First-principles data

[r2SCAN+rVV10 with HSE06 band edges] GaAs(110) with a RuSi(110) overlayer: valence offset (film less substrate) = 0.590 eV, conduction offset (film less substrate) = -0.0193 eV
[r2SCAN+rVV10 with dielectric-dependent hybrid r2SCAN band edges] BeS(111)A with a BAs(111)B overlayer, fit 4 (remark: not checked against measurements): valence offset (film less substrate) = 2.33 eV
[r2SCAN+rVV10 with HSE06 band edges] GaAs(100) with a PdS2(001) overlayer: valence offset (film less substrate) = -0.257 eV, conduction offset (film less substrate) = -0.657 eV
[r2SCAN+rVV10 with HSE06 band edges] KN3(001) with a FeGa3(001) overlayer: valence offset (film less substrate) = 2.86 eV, conduction offset (film less substrate) = -1.74 eV
[r2SCAN+rVV10 with dielectric-dependent hybrid r2SCAN band edges] P-4m2 CdZnTe2(112) [zincblende (110)] on I-42d CuAlTe2(110) (remark: not checked against measurements): valence offset (film less substrate) = -0.31 eV, conduction offset (film less substrate) = -0.74 eV
[r2SCAN+rVV10 with HSE06 band edges] R-3m GaGeTe(0001) on P-3m1 CaZn2P2(0001): valence offset (film less substrate) = -0.551 eV, conduction offset (film less substrate) = -1.24 eV
[r2SCAN+rVV10 with HSE06 band edges] R-3m RbSmSe2(10-14) on Pnma BaBr2(001) (remark: 4f levels left out): valence offset (film less substrate) = 1.43 eV, conduction offset (film less substrate) = -1.25 eV
[r2SCAN+rVV10 with HSE06 band edges] Fm-3m NaBr(110) on I-42d CuInSe2(110): valence offset (film less substrate) = -2.46 eV, conduction offset (film less substrate) = 2.14 eV